DFT results

compound & space group & theory & total spin magnetization with SOC [μB per formula unit] \\
\hline
Ti6GeTe2 & P-62m & r2SCAN meta-GGA & 2.48 \\
CaAcMo2O8 & I-4 & r²SCAN+U & 1.00 \\
Sc7Pt2Te2 & Imm2 & r2SCAN meta-GGA & 0.56 \\
Sr2Rh4BiAs3 & P-4m2 & r2SCAN meta-GGA & 0.49 \\
KNa9Tl3 & C2/m & r2SCAN meta-GGA & 0.17 \\
Ba3Sc2TaO9 & P-3m1 & r2SCAN meta-GGA & 1.00 \\
Ta4MnFe3 & P4/mmm & r2SCAN meta-GGA & 2.99 \\
CuCo5Te8 & F-43m & r2SCAN meta-GGA & 2.19 \\